DFT results

DFT (r2SCAN) predicts that Sc2GeN2 in P4/nmm has a shear elastic modulus of 43 GPa and a Young's modulus E of 109 GPa. r2SCAN with HSE06 band edges gives O vacancy in orthorhombic LaYO3 in Pnma (site 8d at 0.19 0.57 0.69) (remark: further charges may be stable) a double acceptor level (-/2-) above Ev of 5.48 eV and a double acceptor level (-/2-) below Ec of 0.83 eV. DFT (r2SCAN) gives ScRu4ZnGa2 in P4/mmm a DOS(EF) of 0.77 per eV per atom. DFT (r2SCAN) predicts that Co2 In5 Y4 in #10 has an In 5p electron count per atom (filled states) of 2.2 and a barycentre of the filled part of the In 5p band referenced to the Fermi energy of -2.31 eV. r2SCAN+U predicts that MgTiTeO6 in P42nm has a shear elastic modulus of 103 GPa and a Young's modulus E of 261 GPa. SOGGA gives Pb4 Pd1 Pt1 in #123 (remark: without LO-TO splitting) a highest phonon wavenumber at q = 0 (without LO–TO splitting) of 127 cm-1. r2SCAN+rVV10 predicts that amorphous Bi50Pb36Zr14 oxide (remark: a learned potential made the glass; the cells have voids) has a k_min(300 K) in the Cahill-Pohl model of 0.39 W m-1 K-1, a high-T Cahill-Watson-Pohl minimum thermal conductivity of 0.39 W m-1 K-1, a compressional wave velocity of 2.43 km s⁻¹ and a transverse sound velocity of 1.34 km s⁻¹. r2SCAN with HSE06 band edges predicts that substitutional carbon on the germanium site in zinc blende Ge0.5Si0.5 in #216 (in the growth that favours it most) has a defect formation energy at the valence band maximum (q = 0) of 2.56 eV, a defect formation energy at the valence band maximum (q = -1) of 3.75 eV and a defect formation energy at the valence band maximum (q = -2) of 5.36 eV. hybrid DFT (HSE06) gives N1 V3 in #182 an average volume per atom of 11.1 Å3/atom. DFT (r2SCAN) gives La2O3 in R-3c a Froehlich coupling parameter of the electron polaron of 2.24, a binding energy of the electron polaron of 150 meV, an electron polaron mass of 1.0 m0, a Fröhlich coupling constant α for holes of 3.59 and a hole polaron binding energy of 245 meV. DFT (r2SCAN) gives Sc2Ag2C in R-3m a 450 nm reflectance of 41 %, a 550 nm reflectance of 51 %, a 633 nm reflectance of 52 % and a 650 nm reflectance of 51 %. DFT (r2SCAN) predicts that Bi1 O6 Sr3(11-20) surface in #148 (O-terminated, with 2 Sr beneath) has a vacuum work function of 3.97 eV. r2SCAN+rVV10 gives Ba3 O1 Sn1 in #74 (at 300 K) a percentage ratio of third-order to harmonic forces under classical thermal sampling of 18, a percent of heat-carrying phonon scattering due to four-phonon processes of 17 and a percentage contribution of tunneling to thermal conductivity of 18. DFT (r2SCAN) predicts that Ga1 Pt2 Y1 Zn1 in #119 has an average net Bader charge per Y atom of 1.87 e, an average net Bader charge per Pt atom of -1.43 e, an average net Bader charge per Zn atom of 0.43 e and an average net Bader charge per Ga atom of 0.55 e. LAK gives Ti2FeNiSb2 in I-42d a net magnetization of 0.00 μB per atom. DFT (r2SCAN) gives Ba1 Ca1 Mn1 S3 in #62 a minimum manganese–sulfur bond distance d_min of 2.35 Å, a minimum calcium–sulfur bond distance d_min of 3.00 Å and a minimum barium–sulfur bond distance d_min of 3.11 Å.